DFT results

La4Mg3Ga (space group R-3m, #166) by r2SCAN -> unit cell volume (hexagonal axes) 721.7 Å³, number of atoms in the cell 24
TiNbGe4 (space group F222, #22) by PBEsol -> cell volume (24 atoms) 388.8 Å³
AcScTeO6 (space group P312, #149) by r2SCAN -> cell volume (9 atoms) 132.8 Å³
CdHgTe2 (space group P-4m2, #115) by PBE -> volume of the conventional unit cell 145.2 Å³, number of atoms in the cell 4
LiAl2AsS2 (space group I-4m2, #119) by r2SCAN -> unit cell volume (12 atoms) 249.1 Å³
Ba2SrCaSb2 (space group P-4m2) by optB88-vdW -> unit cell volume (6 atoms) 237.4 Å³
Li4Mn3Fe(BO3)4 (space group P1, #1) by r2SCAN+U -> unit cell volume 238.8 Å³, number of formula units Z 1
NaGdO2 (space group I41/amd, #141) by r2SCAN -> unit-cell volume 226.6 Å³, number of formula units Z 4
C15 TiCo2 (space group Fd-3m) by r2SCAN -> volume of the unit cell 284.7 Å³, number of atoms in the cell 24, volume per atom 11.86 Å³
LaPd (space group P21/m, #11) by vdW-DF-C09 -> conventional cell volume 98.20 Å³, number of formula units Z 2, volume per atom 24.55 Å³
Bi3AsO6 (space group P21, #4) by r2SCAN -> cell volume (20 atoms) 334.6 Å³, volume per atom 16.73 Å³
Sc2InN3 (space group P-3m1) by PBE -> volume of the unit cell (Z = 1) 72.21 Å³
YSc4InN6 (space group P-3m1) by PBEsol -> unit cell volume (Z = 1) 143.1 Å³, volume per atom 11.93 Å³
Sn3GeS8 (space group P2/m, #10) by r2SCAN+rVV10 -> unit-cell volume 267.8 Å³, number of formula units Z 1
half-Heusler MnCoTe by PBEsol -> unit cell volume 191.9 Å³, number of atoms in the cell 12
Ca3AgCdAs2Te2 (space group R3m, #160) by r2SCAN -> conventional cell volume (hexagonal axes, Z = 3) 733.9 Å³, volume per atom 27.18 Å³